First-principles data

crystal & symmetry & case & functional & remark & energy relative to the solution from a ferromagnetic initial guess [meV per Mn atom] \\
\hline
ZrMn4In & F-43m & spins tetrahedral & HSEsol & doubtful: it includes the strain energy of another functional's geometry & -63.33 \\